crystal	space group	case	method	remark	result	lab value
CdAs2	I4122	-0.75% uniaxial strain along [110]	PET-OMat-S (machine-learned potential)	-	lowest q = 0 optical phonon frequency ν_opt (minus sign if imaginary) 45.59 1/cm	-
Na2InAlSe4	I-4	on the lattice of Ag2InAlSe4	DFT (r2SCAN)	-	lowest q = 0 optical phonon frequency ν_opt (minus sign if imaginary) 28.68 1/cm	-
BaO2	Cmcm, No. 63	[010] axis strained uniaxially by -2.4%	DFT (PBEsol)	-	lowest q = 0 optical phonon frequency ν_opt (minus sign if imaginary) 92.19 1/cm; ε_∞ (isotropic average) 3.213; zero-frequency electronic refractive index (directional average) 1.792	unstrained BaO2 (I4/mmm): refractive index 1.85 (at 589 nm, greatest principal value)
TlScF6	R-3, No. 148	P = 20 GPa	DFT (PBEsol)	-	lowest q = 0 optical phonon frequency ν_opt (minus sign if imaginary) -43.49 1/cm	-
CeCo2P2	I4/mmm, No. 139	-	SevenNet-0 (machine-learned potential)	-	lowest q = 0 optical phonon frequency ν_opt (minus sign if imaginary) 109.7 1/cm	-
ordered Zn0.25Cd0.5Hg0.25S	P-42m, No. 111	-	DFT-LDA	-	lowest q = 0 optical phonon frequency ν_opt (minus sign if imaginary) 30.93 1/cm	-
YLuHgO2	I4mm, No. 107	using the YLuAgO2 cell parameters	MACE-MPA-0 (machine-learned potential)	-	lowest q = 0 optical phonon frequency ν_opt (minus sign if imaginary) 49.61 1/cm	-
Ba2H3Br	P-3m1, No. 164	-	PET-OMat-S (machine-learned potential)	-	lowest q = 0 optical phonon frequency ν_opt (minus sign if imaginary) 66.38 1/cm	-
Cu2HgSnSe3Te	Cm, No. 8	-	DFT (r2SCAN)	-	lowest q = 0 optical phonon frequency ν_opt (minus sign if imaginary) 34.42 1/cm	-
Cd2TiSe2S2	Fmm2, No. 42	-	DFT (r2SCAN)	-	lowest q = 0 optical phonon frequency ν_opt (minus sign if imaginary) 42.95 1/cm; ε_∞ (isotropic average) 6.214; zero-frequency electronic refractive index (directional average) 2.493	-
AuCuAl2O4	P-6m2, No. 187	P = 4 GPa	DFT (PBEsol)	-	lowest q = 0 optical phonon frequency ν_opt (minus sign if imaginary) 68.30 1/cm	-
ZrTa2Mo	P4/mmm, No. 123	-	PET-OMat-S (machine-learned potential)	-	lowest q = 0 optical phonon frequency ν_opt (minus sign if imaginary) 79.12 1/cm	-
ordered ScSe0.5Te0.5	R-3m, No. 166	-	MACE-MPA-0 (machine-learned potential)	-	lowest q = 0 optical phonon frequency ν_opt (minus sign if imaginary) 106.9 1/cm	-
ordered Hf0.2Zr0.8S0.6Se1.4	P3m1, No. 156	uniaxially strained by +3% along [11-20], zero transverse strain	r²SCAN+D3(BJ)	-	lowest q = 0 optical phonon frequency ν_opt (minus sign if imaginary) 12.34 1/cm	-
cubic perovskite RbTaO3	-	-	DFT-LDA	doubtful	lowest q = 0 optical phonon frequency ν_opt (minus sign if imaginary) 65.66 1/cm	-
ordered In0.5Al0.5MoO4	P-3m1, No. 164	biaxially strained by +1% in the (0001) plane, cell otherwise fixed	DFT (PBEsol)	-	lowest q = 0 optical phonon frequency ν_opt (minus sign if imaginary) 19.69 1/cm; ε_∞ (isotropic average) 3.634; zero-frequency electronic refractive index (directional average) 1.906; birefringence n_∥ − n_⊥ relative to the optic axis -0.097	-
KTaAs2	I-42d	+1.6% biaxial strain in the (001) plane, other dimensions held	DFT (r2SCAN)	-	lowest q = 0 optical phonon frequency ν_opt (minus sign if imaginary) 25.43 1/cm	-
Fe2Co	I4/mmm, No. 139	P = 8 GPa	hybrid DFT (HSE06)	-	lowest q = 0 optical phonon frequency ν_opt (minus sign if imaginary) 266.4 1/cm	-
ordered Mg0.4Cd0.6S0.8Se0.2	R3m, No. 160	-	DFT (r2SCAN)	-	lowest q = 0 optical phonon frequency ν_opt (minus sign if imaginary) 28.31 1/cm	-
Ca4Pd	Pm-3m	-	DFT (PBEsol)	-	lowest q = 0 optical phonon frequency ν_opt (minus sign if imaginary) 57.25 1/cm	-
tetragonal scheelite LuNbO4	-	(001) in-plane biaxial strain of -0.5%	DFT (r2SCAN)	-	lowest q = 0 optical phonon frequency ν_opt (minus sign if imaginary) 103.7 1/cm; ε_∞ (isotropic average) 4.601; zero-frequency electronic refractive index (directional average) 2.145; birefringence n_∥ − n_⊥ relative to the optic axis -0.073	-
PdRu7Si4	I-42m, No. 121	using the PdPt7Si4 cell parameters	DFT (PBEsol)	-	lowest q = 0 optical phonon frequency ν_opt (minus sign if imaginary) 99.55 1/cm	-
Ru2NiAl3	P-3m1, No. 164	-	PET-OMat-S (machine-learned potential)	-	lowest q = 0 optical phonon frequency ν_opt (minus sign if imaginary) 180.9 1/cm	-
VRh	Cmmm	+3% biaxial strain in the (100) plane	SevenNet-0 (machine-learned potential)	-	lowest q = 0 optical phonon frequency ν_opt (minus sign if imaginary) 84.97 1/cm	-